tetragonal La$_2$Rh$_3$PtAs$_4$ (space group P$\bar{4}$m2, No. 115)
functional: DFT (r2SCAN)
magnitude of m$_s$(Pt) with SOC: 0.18 μ_B

orthorhombic FrGdZnTe$_3$ (space group Cmcm, No. 63)
functional: r2SCAN+rVV10
DOS effective mass m$_d$* of the conduction band: 1.4 m_e
effective conduction band density of states (300 K): 4.1e+19 per cm³
energy distance to the next-lowest conduction band with the same spin orientation: 0.03 eV
hole effective mass m$_h$*: 0.52 m_e
valence-band density-of-states effective mass: 0.90 m_e
effective density of states for holes at T = 300 K: 2.1e+19 per cm³

tetragonal BiAmV$_2$O$_8$ (space group I$\bar{4}$m2, No. 119)
functional: DFT (r2SCAN)
ΔE$_{hull}$: 1 meV/atom
cohesion energy: 5.61 eV atom⁻¹
crystal density: 6.60 g/cm^3
ΔE$_f$ with SOC: -2.528 eV atom⁻¹

orthorhombic CuAlSeS (space group I2$_1$2$_1$2$_1$, No. 24), Si substituting for Al (Si$_{\mathrm{Al}}$)
functional: r2SCAN with HSE06 band edges
remark: further charges may be stable
spectral width of the emission at T = 300 K (h⁺ capture, initial q = -1): 0.45 eV